Simulation summary

- Pt8GeSi2 (space group C2/m): DFT-HSE06 computed band gap E_g 0.0 eV
- ReCo5 (space group Pmmn): DFT-r2SCAN computed band gap E_g 0.0 eV
- La₆FeGe₂S₁₄ (space group P3): DFT-HSE06 computed band gap E_g 2.6 eV
- Mg₂Zn₃SeS₄ (space group I-4m2): DFT-HSE06 computed band gap E_g 3.5 eV
- SrCu2O3 (space group Cmmm), +3% uniaxial strain along [001], other dimensions held: PBEsol+DMFT computed band gap E_g 1.3 eV
- Li₂SrSiTe₄ (space group I-42m): DFT-HSE06 computed band gap E_g 1.3 eV
- Cs₂PdH₂ (space group Pnnm): DFT-HSE06 computed band gap E_g 2.3 eV
- Ge₂Cd₂SeTe₃ (space group P3m1): HSE12s computed band gap E_g 0.0 eV
- CdSn₃O₄ (space group Pmm2), using the MgSn₃O₄ cell parameters: DFT-HSE06 computed band gap E_g 0.0 eV
- K2GeP2 (space group Ibam): r2SCAN+rVV10 computed band gap E_g 1.4 eV
- V₃Mo₃RhGa (space group R3), SL with (m, n) = (1, 1): r2SCAN+rVV10 computed band gap E_g 0.0 eV
- AlGe₂VO₈ (space group Cmmm): DFT-HSE06 computed band gap E_g 2.3 eV
- Ruddlesden-Popper Sr₂CoO₄: DFT-HSE06 computed band gap E_g 0.0 eV
- CuAu-I-type MnPd, +3% uniaxial strain parallel to [001]: DFT-HSE06 computed band gap E_g 0.0 eV
- K₃Ti₂NH₃OF₁₅ (space group P1): GW (G0W0@r2SCAN) computed band gap E_g 6.0 eV
- Hf₀.₃₇₅Zr₀.₆₂₅O₂ (space group Pbca), random alloy: DFT-HSE06 computed band gap E_g 5.5 eV